r²SCAN with spin–orbit coupling predicts that orthorhombic ScTaCo2Sb2 (space group Pmn21, no. 31) (remark: The undoped crystal's own electrons and holes change the coefficient by 10 μV/K or more up to 10¹⁹ per cm³ at 900 K, and the second set's often at heavier doping and lower temperature too. Those values hang on the gap, and on giving electrons and holes the same relaxation time. HSE06 gives these bands a gap of 1.21 eV) has an intrinsic electrical conductivity in the a direction divided by the relaxation time at 600 K of 0.0014 ×10¹⁸ per Ω m s, an intrinsic electrical conductivity in the a direction divided by the relaxation time at 900 K of 0.054 ×10¹⁸ per Ω m s, an intrinsic electrical conductivity in the b direction divided by the relaxation time at 600 K of 0.00035 ×10¹⁸ per Ω m s, an intrinsic electrical conductivity in the b direction divided by the relaxation time at 900 K of 0.016 ×10¹⁸ per Ω m s, a σ_c/τ (undoped, 600 K) of 0.0011 ×10¹⁸ per Ω m s and a σ_c/τ (undoped, 900 K) of 0.041 ×10¹⁸ per Ω m s.

r²SCAN+rVV10 predicts that monoclinic La4SnAs2Te (space group P2/m, no. 10) has a calculated E_g (with SOC) of 0.00 eV.

HSE06 hybrid DFT gives monoclinic Na3Pu2HfSe6 (space group C2/m, no. 12) a calculated band gap of 0.00 eV.

r2SCAN meta-GGA gives orthorhombic Hf4Ru3Pd (space group Pmmm, no. 47) a CIELAB lightness of 73, an a* coordinate in CIELAB color space of 0.00, a b* (CIELAB color) of 4 and a CIE 1976 a,b chroma of 4.

r²SCAN+U gives orthorhombic MgCoSnO4 (space group Imma, no. 74) a ⟨q_Bader⟩(Mg) of 1.75 e, a ⟨q_Bader⟩(Co) of 1.37 e, a ⟨q_Bader⟩(Sn) of 2.53 e and a ⟨q_Bader⟩(O) of -1.41 e.

r2SCAN meta-GGA predicts that hexagonal HfZr2Zn6 (space group P6/mmm, no. 191) has a magnitude of C_Q(Zr) of 50.7 MHz, a highest NQR transition frequency for Zr of 15.2 MHz, an electric field gradient V_zz at Zn of 5.37 ×10²¹ V/m², a quadrupole asymmetry parameter for zinc of 0.06, a magnitude of C_Q(Zn) of 15.9 MHz and a highest NQR transition frequency for Zn of 4.75 MHz.

r²SCAN shifted to the HSE06 gap predicts that CsGd(CO3)2 (space group P-1) has a direct absorption edge (α = 1 μm⁻¹) of 6.76 eV, a calculated optical absorption onset relative to E_g of 0.08 eV, a direct absorption edge (α = 10 μm⁻¹) of 7.91 eV, a direct optical absorption coefficient α at λ = 589 nm of 0.00 per μm and a photovoltaic efficiency limit of a 0.5 μm film from direct optical transitions of 0.0 %.

r2SCAN meta-GGA gives tetragonal Fe4Pt5Cu (space group P4/mmm, no. 123) a net magnetization of 1.45 μ_B/atom.